DFT results

intermetallic La₅Y₂In in Fmm2 | r²SCAN | energy above the ground-state hull: 26 meV/atom | crystal binding energy relative to isolated atoms: 3.96 eV atom⁻¹ | electronic density of states at the Fermi level N(EF): 1.44 per eV per atom | band value of the electronic specific heat coefficient: 27.28 mJ/(mol K²) | crystallographic density Dx: 6.08 g/cc
BaVAs2O8 in P21/c | r2SCAN+U | vib. entropy (50 K): 28 J/(mol K) | vib. entropy (100 K): 79 J/(mol K) | vib. entropy (200 K): 176 J/(mol K) | vib. entropy (298 K): 256 J/(mol K) | vib. entropy (600 K): 428 J/(mol K) | vib. entropy (1000 K): 571 J/(mol K)
PrOsPO in P4/nmm | r²SCAN (remark: 4f levels left out) | energy above the ground-state hull: 0.0 meV/atom | electronic density of states at the Fermi level N(EF): 0.18 per eV per atom | band value of the electronic specific heat coefficient: 1.72 mJ/(mol K²) | crystallographic density Dx: 9.14 g/cc | ΔHf (incl. SOC): -1.980 eV atom⁻¹
ZnSiAsP in I212121 | r²SCAN | CV,m at 50 K: 19.2 J/(mol K) | CV,m at 100 K: 44.8 J/(mol K) | CV,m at 200 K: 74.8 J/(mol K) | CV,m at 298 K: 86.4 J/(mol K) | CV,m at 600 K: 96.0 J/(mol K) | CV,m at 1000 K: 98.4 J/(mol K)
tantalum vanadium boride (TaVB₄) in P6/mmm | r²SCAN | entropy at 298.15 K: 78.72 J/(mol K)
beta-MoB₂ in R3̄m | PBEsol+DMFT | electronic heat capacity coefficient: 2.388 mJ/(mol K²) [lab value: MoB2 (phase not stated): Sommerfeld coefficient = 3.39 mJ/(mol K²)]
intermetallic ScAg₄Zn₅ in P4/mmm | r²SCAN | energy above the ground-state hull: 64 meV/atom | crystal binding energy relative to isolated atoms: 2.39 eV atom⁻¹ | electronic density of states at the Fermi level N(EF): 0.36 per eV per atom | band value of the electronic specific heat coefficient: 8.5 mJ/(mol K²) | crystallographic density Dx: 8.30 g/cc
intermetallic RhAu₃Zn₆ in P2₁/m | r²SCAN | energy above the ground-state hull: 44 meV/atom | crystal binding energy relative to isolated atoms: 2.70 eV atom⁻¹ | electronic density of states at the Fermi level N(EF): 0.26 per eV per atom | band value of the electronic specific heat coefficient: 6.1 mJ/(mol K²) | crystallographic density Dx: 12.04 g/cc | ΔHf (incl. SOC): -0.254 eV atom⁻¹
magnesium iridium cobalt carbide (MgIr₂CoC) in P4/mmm | PBEsol+DMFT | electronic heat capacity coefficient: 19.575 mJ/(mol K²)
intermetallic Co₂Ni₃Pt₃Al₄ in Pm | PBEsol+DMFT | electronic heat capacity coefficient: 42.40 mJ/(mol K²)
titanium ruthenium osmium phosphide (Ti₃Ru₂OsP₃) in Amm2 | r2SCAN+rVV10, harmonic | upper bound over lower bound of the lowest forbidden phonon frequency range (DFT-r2SCAN, 1 if there is none): 1.09 | zero-point energy EZP from r2SCAN phonons: 43.6 meV/atom | vib. entropy (298 K, r2SCAN): 240.3 J/(mol K)
Ag5InSn2 in I4/mmm | r²SCAN | energy above the ground-state hull: 99 meV/atom | crystal binding energy relative to isolated atoms: 2.84 eV atom⁻¹ | electronic density of states at the Fermi level N(EF): 0.31 per eV per atom | band value of the electronic specific heat coefficient: 5.76 mJ/(mol K²) | crystallographic density Dx: 9.31 g/cc | ΔHf (incl. SOC): 0.071 eV atom⁻¹